Calculated properties

We ran r2SCAN+U on Zn₁₁Mn₆Fe₆O₃₂ [R32, rhombohedral] and found that its volume of the conventional unit cell (hexagonal axes) is 1742 Å³ and its number of formula units Z is 3. We ran r²SCAN on InAl [Pm] and found that its volume of the conventional unit cell is 172.0 Å³ and its number of formula units Z is 4. We ran r²SCAN on theta-Cr₇Al₄₅ and found that its volume of the conventional unit cell (Z = 2) is 1589 Å³. When antiperovskite Y3TlC [Pm-3m] is calculated with PBEsol, the volume of the conventional unit cell is 114.8 Å³ and the number of atoms in the cell is 5. When Li2MgSn [P63/mmc] is calculated with PBEsol, the volume of the conventional unit cell is 170.1 Å³, the number of formula units Z is 2 and the volume per atom is 21.26 Å³. When Ag₉Al₅Ga [R3, rhombohedral] is calculated with HSE06, the volume of the conventional unit cell (hexagonal axes, 45 atoms) is 824.9 Å³. We ran r²SCAN on RbKZnPb [Amm2, orthorhombic] and found that its volume of the conventional unit cell (Z = 4) is 618.1 Å³. When Sr2MnB6O12 [R-3] is calculated with PBE+U, the volume of the conventional unit cell (hexagonal axes) is 726.4 Å³ and the number of atoms in the cell is 63.